Calculated properties

Q: What does r2SCAN give for Zn2MnPCl3 (space group Pmm2, no. 25)?
A: The volume of the conventional unit cell is 319.2 Å³ and the number of atoms in the cell is 14.

Task: estimate the r2SCAN result for Zn4Ta2O9 (space group Pbcn).
Answer: unit cell volume (60 atoms) 660.6 Å³